With r2SCAN meta-GGA, we obtain for RuZn3 (I4/mmm) a total spin moment of 0.00 μB/formula unit.

With r2SCAN meta-GGA, we obtain for Li2PdPt2O7 (C2/m) a total spin moment of 0.00 μB/formula unit.